{"compound": "triclinic C10H10Cl6CoN2", "space_group": "P-1, no. 2", "method": "r²SCAN+rVV10", "occupation n_2p per C atom": 2.4, "occupied C 2p band center relative to the valence band maximum [eV]": -6.21, "occupation n_3p per Cl atom": 5.4, "occupied Cl 3p band center relative to the valence band maximum [eV]": -3.02}
{"compound": "monoclinic Cu2Al2TeSe3", "space_group": "C2, no. 5", "method": "strained cells' stresses (r²SCAN)", "P-wave modulus M as provided to AMSET [GPa]": 108}